{"compound": "Pu₂BrCl₃", "space_group": "C2/m", "method": "r²SCAN+U", "dNN(Pu–Cl) [Å]": 2.87, "dNN(Pu–Br) [Å]": 3.05}
{"compound": "Tl₄AsI₇", "space_group": "C2/m", "method": "r²SCAN+rVV10", "dNN(As–I) [Å]": 2.83, "dNN(Tl–I) [Å]": 3.35}
{"compound": "GdKCs₂Cl₆", "space_group": "Fm3̄m", "method": "r²SCAN+rVV10", "dNN(Gd–Cl) [Å]": 2.64, "dNN(K–Cl) [Å]": 2.92, "dNN(Cs–Cl) [Å]": 3.94}
{"compound": "Cu₂RbF₄", "space_group": "I4₁/a", "method": "DFT (r2SCAN)", "dNN(Cu–F) [Å]": 1.96, "dNN(Rb–F) [Å]": 2.83}